- half-Heusler TaCoSn in F-43m: r2SCAN+rVV10 unit cell volume 205.6 Å³, number of atoms in the cell 12
- Ba3SiTe5 in Pnma: r2SCAN+rVV10 unit cell volume 1333 Å³, number of formula units Z 4, volume per atom 37.02 Å³